optB88-vdW gives tetragonal CoYSi (P4/nmm) a density of states within about 0.2 eV of the Fermi energy of 0.873 states/eV per atom, a spin polarisation near the Fermi level of 27.23 % and a largest local spin magnetic moment μ$_{spin}$ of 0.202 Bohr magnetons.
r2SCAN meta-GGA gives Ti2RhAu (P4/mmm) an ω$_p$ of 3.87 eV, a √⟨v_F²⟩ of 3.43 ×10⁵ m/s, a resistivity–mean free path product (ρλ) of 12.7 ×10⁻¹⁶ Ω m², an ω$_p$,min of 2.84 eV, a maximum plasma frequency of 4.30 eV and a product of resistivity and electron mean free path along the most favourable axis of 10.5 ×10⁻¹⁶ Ω m².